Formula & Symmetry & System & Method & Result \\
\hline
BaMg3TiN4 & Cm & Li at the Mg position, site 2a at 0.18 0 0.56 & r2SCAN with HSE06 band edges & zero phonon line (electron capture at charge 0) 2.60 eV; relaxation energy (electron capture at charge 0) 0.53 eV; mean phonon energy (electron capture at charge 0) 55 meV; lower bound on the Huang Rhys factor (electron capture at charge 0) 9.6; classical barrier to nonradiative capture (electron capture at charge 0) 2.04 eV; emission peak if radiative (electron capture at charge 0) 2.07 eV \\
TaW4 & R-3m & -1% biaxial strain in the (11-20) plane & EAM (force field) & lowest optical phonon at the zone centre (negative if imaginary) 141.2 cm⁻¹ \\